| Compound | Space group | Case | Functional | Remark | Result |
|---|---|---|---|---|---|
| MgCa6Ba | R-3m | - | DFT (r2SCAN) | metallic, and in good metals electrons carry most of the heat | B/G ratio 2.53; compressional wave velocity 3.50 km s⁻¹; shear wave velocity 1.78 km s⁻¹; mean acoustic wave velocity 2.00 km s⁻¹; Debye temperature θD 171 K; κph,min 0.32 W/m·K |
| Hg2BaK2Se4 | C2/m | - | r²SCAN+rVV10 | - | occupation n_3p per K atom 6.0; centroid of the occupied K 3p PDOS (E_VBM = 0) -13.57 eV; occupation n_5p per Ba atom 6.0; centroid of the occupied Ba 5p PDOS (E_VBM = 0) -12.24 eV; occupation n_5d per Hg atom 10; centroid of the occupied Hg 5d PDOS (E_VBM = 0) -6.60 eV |
| WTeSe on GeSe | - | - | r²SCAN+rVV10 with HSE06 band edges | this method failed a lab check: barrier for holes | VBO (GeSe − WTeSe) 0.413 eV |
| Y5Si3 | P6_3/mcm | - | DFT (r2SCAN) | - | average linear thermal expansion coefficient at 300 K 9.4 10⁻⁶/K; linear thermal expansivity α averaged over the range 300–1000 K 9.9 10⁻⁶/K; mean linear CTE at 300 K (full QHA) 9.7 10⁻⁶/K; electronic part of the thermal expansion 0.1 10⁻⁶/K; Grüneisen parameter γ at 300 K 1.30; thermal pressure slope αV·KT at 300 K 2.1 MPa/K |
| CaFeV(P2O7)2 | P1 | - | r²SCAN+U | the magnetic order is undecided | site magnetic moment (max.) 4.04 μB; saturation magnetisation μ_0M_s 0.13 T; ferromagnetic stabilization energy relative to the lowest competing magnetic order -3 meV per magnetic atom |
| HfGeVO6 | P4_2nm | - | r²SCAN+U | - | magnitude of ms(V) with SOC 0.81 μB |
| CuCo5 | Pm | - | DFT (r2SCAN) | - | total magnetic moment per atom 1.47 Bohr magnetons per atom |
| K2CdSnS4 | C2 | -0.8% uniaxial strain along [010] | DFT (r2SCAN) | - | maximum first-shell bond length around potassium 3.549 Å; mean lateral strain ε_lat 0.299 % |